* Lu2SiO5(10-1) (C2/c)/TiO2(110) (P42/mnm): r²SCAN+rVV10 work of separation 1.05 J/m², shortest distance across 2.04 Å, interface dipole -0.388 eV
* film of Os(0001) (P63/mmc) on HfO2(101) (P42/nmc): r²SCAN+rVV10 with HSE06 band edges (remark: this method failed a lab check: a barrier's change between two metals on one substrate) electron barrier 2.73 eV, hole barrier 3.58 eV
* palladium nitrate in P21/c, no. 14, Gd replacing Pd: r²SCAN+rVV10 with HSE06 band edges unpaired electrons outside 4f shells (charge +1) 0.00, unpaired electrons outside 4f shells (charge 0) 1, unpaired electrons outside 4f shells (charge -1) 0.00
* NiPtSe4 in P2/m, no. 10: r²SCAN+rVV10 hydrostatic bulk modulus 40.8 GPa